Simulation summary

N3OZr4 [No. 221]
functional: optB86b-vdW
total magnetic moment per formula unit: 0.00 μB

YIrO5 [C2/c]
functional: r²SCAN
total magnetic moment per formula unit: 0.00 μB

Co5Fe4 [No. 139]
functional: r²SCAN
total magnetic moment per formula unit: 20.69 μB

CuN2Ta [No. 122]
functional: HSE06+D3
total magnetic moment per formula unit: 0.00 μB

Mn7O19Sr7 [No. 10]
functional: r2SCAN+U
total magnetic moment per formula unit: 0.00 μB

PbZr3 [No. 63]
functional: r²SCAN
total magnetic moment per formula unit: 0.00 μB

Zr7NbMo [R3]
functional: r²SCAN
total magnetic moment per formula unit: 0.00 μB

CrGa2O4 [No. 164]
functional: rVV10
remark: another spin order may be lower
total magnetic moment per formula unit: 3.43 μB

chalcopyrite AlAs2Ga
functional: r²SCAN
total magnetic moment per formula unit: 0.00 μB

S3Se2TeV3 [No. 156]
functional: HSE06+D3(BJ)
remark: another spin order may be lower
total magnetic moment per formula unit: 3.10 μB

FeO4Zn3 [No. 31]
functional: r²SCAN
remark: other calculations of this phase find no net moment
total magnetic moment per formula unit: 4.11 μB

Nb3V2Ge [P21/m]
functional: r²SCAN
total magnetic moment per formula unit: 0.00 μB